With r2SCAN meta-GGA, we obtain for Ti5 W1 Zn4 (#123) an energy above hull (E$_{hull}$) of 24 meV atom⁻¹, a crystal binding energy relative to isolated atoms of 3.93 eV/atom, a density of states at the Fermi energy of 0.51 per eV per atom, a bare linear specific-heat coefficient γ$_{b}$ of 12.1 mJ/(mol K²), a mass density of 7.29 g/cm³ and a formation energy E$_{f}$ calculated with spin–orbit coupling (SOC) of -0.195 eV/atom.
With r2SCAN meta-GGA, we obtain for Ag2 Eu1 Zn3 (#191) an energy above hull (E$_{hull}$) of 1 meV atom⁻¹, a crystal binding energy relative to isolated atoms of 2.30 eV/atom, a density of states at the Fermi energy of 0.55 per eV per atom, a bare linear specific-heat coefficient γ$_{b}$ of 7.80 mJ/(mol K²) and a mass density of 8.22 g/cm³.
Calculations on C1 Ca1 F1 Sc1 (#59) with PET-MAD, harmonic, on a structure that the potential relaxed and DFT didn't yield an upper-to-lower edge frequency ratio of the lowest phonon band gap (machine-learning potential, 1 if no gap) of 1.08, a vibrational zero-point energy calculated with a machine learning force field of 53.0 meV atom⁻¹ and a vibrational contribution to the entropy at T = 298 K (ML potential) of 86.4 J/(mol K).
Calculations on Am1 K1 Se4 (#125) with r2SCAN+rVV10 yield a C$_{V}$ at 50 K of 69.6 J/(mol K), a C$_{V}$ at 100 K of 115.8 J/(mol K), a C$_{V}$ at 200 K of 139.2 J/(mol K), a C$_{V}$ at 298 K of 144.6 J/(mol K), a C$_{V}$ at 600 K of 148.2 J/(mol K) and a C$_{V}$ at 1000 K of 149.4 J/(mol K).
With r2SCAN meta-GGA, we obtain for H1 Rh1 V1 (#123) an energy above hull (E$_{hull}$) of 22 meV atom⁻¹, a crystal binding energy relative to isolated atoms of 4.48 eV/atom, a density of states at the Fermi energy of 0.41 per eV per atom, a bare linear specific-heat coefficient γ$_{b}$ of 2.88 mJ/(mol K²) and a mass density of 8.90 g/cm³.
With PBEsol+DMFT, we obtain for Au1 Ni1 Sn4 (#123) an electronic specific heat coefficient of 6.162 mJ/(mol K²).
With r2SCAN meta-GGA, we obtain for Ag1 In3 Y6 (#11) an energy above hull (E$_{hull}$) of 85 meV atom⁻¹, a crystal binding energy relative to isolated atoms of 3.90 eV/atom, a density of states at the Fermi energy of 0.71 per eV per atom, a bare linear specific-heat coefficient γ$_{b}$ of 16.8 mJ/(mol K²) and a mass density of 5.99 g/cm³.
With r2SCAN meta-GGA, we obtain for Ge1 Mn6 Si1 (#123) an energy above hull (E$_{hull}$) of 37 meV atom⁻¹, a crystal binding energy relative to isolated atoms of 3.67 eV/atom, a density of states at the Fermi energy of 0.49 per eV per atom, a bare linear specific-heat coefficient γ$_{b}$ of 9.20 mJ/(mol K²) and a mass density of 6.74 g/cm³.
With r2SCAN meta-GGA, we obtain for CaCo3Rh3As4 (P-6m2) an energy above hull (E$_{hull}$) of 83 meV atom⁻¹, a crystal binding energy relative to isolated atoms of 4.48 eV/atom, a density of states at the Fermi energy of 0.46 per eV per atom, a bare linear specific-heat coefficient γ$_{b}$ of 12.0 mJ/(mol K²) and a mass density of 8.44 g/cm³.
Calculations on Au1 La2 Zn7 (#115) with r2SCAN meta-GGA yield an energy above hull (E$_{hull}$) of 33 meV atom⁻¹, a crystal binding energy relative to isolated atoms of 2.57 eV/atom, a density of states at the Fermi energy of 0.78 per eV per atom, a bare linear specific-heat coefficient γ$_{b}$ of 18.4 mJ/(mol K²), a mass density of 7.87 g/cm³ and a formation energy E$_{f}$ calculated with spin–orbit coupling (SOC) of -0.423 eV/atom.
With r2SCAN+rVV10, we obtain for Mo1 S1 Se9 V4 (#160) an energy above hull (E$_{hull}$) of 12 meV atom⁻¹, a crystal binding energy relative to isolated atoms of 4.39 eV/atom, a density of states at the Fermi energy of 0.05 per eV per atom, a bare linear specific-heat coefficient γ$_{b}$ of 1.8 mJ/(mol K²) and a mass density of 5.71 g/cm³.
Calculations on double perovskite barium indium tantalate (Ba2InTaO6) with r2SCAN, harmonic yield an upper edge divided by lower edge of the lowest-frequency gap in the r2SCAN phonon spectrum (set to 1 without a gap) of 1.16, a r2SCAN ZPE of 53.8 meV atom⁻¹, a harmonic vibrational entropy at 298 K from r2SCAN of 251 J/(mol K) and a r2SCAN octahedral tilt mode frequency (negative if imaginary) of 68 1/cm.
With PET-MAD, harmonic, at constant volume, on a structure that the potential relaxed and DFT didn't, we obtain for Al1 Cd1 F7 Sr1 (#62) a harmonic heat capacity at 298 K by a learned potential of 208 J/(mol K).
With r2SCAN meta-GGA, we obtain for cobalt distannide (CoSn2) (#140) a C$_{V}$ at 50 K of 28.2 J/(mol K), a C$_{V}$ at 100 K of 55.5 J/(mol K), a C$_{V}$ at 200 K of 69.0 J/(mol K), a C$_{V}$ at 298 K of 72.3 J/(mol K), a C$_{V}$ at 600 K of 74.1 J/(mol K) and a C$_{V}$ at 1000 K of 74.7 J/(mol K).
With PBEsol+DMFT, we obtain for Ni1 P4 Rh3 Ru4 (#215) an electronic specific heat coefficient of 24.71 mJ/(mol K²).
Calculations on Al2 Cs2 O7 Sb2 (#164) with r2SCAN meta-GGA yield a C$_{V}$ at 50 K of 77 J/(mol K), a C$_{V}$ at 100 K of 135 J/(mol K), a C$_{V}$ at 200 K of 205 J/(mol K), a C$_{V}$ at 298 K of 248 J/(mol K), a C$_{V}$ at 600 K of 298 J/(mol K) and a C$_{V}$ at 1000 K of 315 J/(mol K).
Calculations on Co1 Cu4 Sc5 (#123) with r2SCAN meta-GGA yield an energy above hull (E$_{hull}$) of 1 meV atom⁻¹, a crystal binding energy relative to isolated atoms of 4.32 eV/atom, a density of states at the Fermi energy of 0.62 per eV per atom, a bare linear specific-heat coefficient γ$_{b}$ of 14.7 mJ/(mol K²) and a mass density of 5.35 g/cm³.
With PBEsol+DMFT, we obtain for RuPt2AgAl4 (R-3m) an electronic specific heat coefficient of 2.800 mJ/(mol K²).
Calculations on As3 P1 S4 Y8 (#166) with r2SCAN meta-GGA yield an energy above hull (E$_{hull}$) of 7 meV atom⁻¹, a crystal binding energy relative to isolated atoms of 5.64 eV/atom, a density of states at the Fermi energy of 0.31 per eV per atom, a bare linear specific-heat coefficient γ$_{b}$ of 11.8 mJ/(mol K²) and a mass density of 5.00 g/cm³.
With r2SCAN meta-GGA, we obtain for CaSiF6 (R-3) a vibrational entropy S$_{vib}$ at T = 50 K of 18.4 J/(mol K), a vibrational entropy S$_{vib}$ at T = 100 K of 51.2 J/(mol K), a vibrational entropy S$_{vib}$ at T = 200 K of 114.4 J/(mol K), a vibrational entropy S$_{vib}$ at T = 298 K of 168.8 J/(mol K), a vibrational entropy S$_{vib}$ at T = 600 K of 288.0 J/(mol K) and a vibrational entropy S$_{vib}$ at T = 1000 K of 384.8 J/(mol K).
With r2SCAN+rVV10, we obtain for Ge2AsS2 (C2/m) an energy above hull (E$_{hull}$) of 197 meV atom⁻¹, a crystal binding energy relative to isolated atoms of 3.54 eV/atom, a density of states at the Fermi energy of 0.18 per eV per atom, a bare linear specific-heat coefficient γ$_{b}$ of 2.15 mJ/(mol K²) and a mass density of 3.99 g/cm³.
Calculations on Fe1 Se2 Ta1 (#14) with r2SCAN+rVV10 yield an energy above hull (E$_{hull}$) of 165 meV atom⁻¹, a crystal binding energy relative to isolated atoms of 5.22 eV/atom, a density of states at the Fermi energy of 0.15 per eV per atom, a bare linear specific-heat coefficient γ$_{b}$ of 1.44 mJ/(mol K²), a mass density of 8.16 g/cm³ and a formation energy E$_{f}$ calculated with spin–orbit coupling (SOC) of -0.553 eV/atom.
Calculations on Hf3Ag2 (I4/mmm) with r2SCAN meta-GGA yield an energy above hull (E$_{hull}$) of 74 meV atom⁻¹, a crystal binding energy relative to isolated atoms of 5.00 eV/atom, a density of states at the Fermi energy of 0.90 per eV per atom, a bare linear specific-heat coefficient γ$_{b}$ of 10.60 mJ/(mol K²), a mass density of 12.53 g/cm³ and a formation energy E$_{f}$ calculated with spin–orbit coupling (SOC) of -0.034 eV/atom.
Calculations on non-crystalline germanium-selenium (12 at.% Ge and 88 at.% Se) with r2SCAN+rVV10 (remark: a learned potential made the glass) yield a vibrational entropy (300 K) of 5.18 k_B per atom and a zero-point vibrational energy of 25.9 meV atom⁻¹.